DFT results

* C11H8BrHgI2N3O in C2/m: r2SCAN+rVV10 energy above hull (E_hull) 264 meV per atom, atomisation energy per atom 4.75 eV/atom, crystal density 3.17 g/cc, formation energy per atom including spin-orbit coupling -0.083 eV/atom
* CaBa2Te3 in P-3m1, No. 164, Te self-interstitial: r2SCAN+rVV10 with HSE06 band edges number of unpaired electrons (q = +2) 0.00, number of unpaired electrons (q = +1) 1, number of unpaired electrons (q = 0) 0.00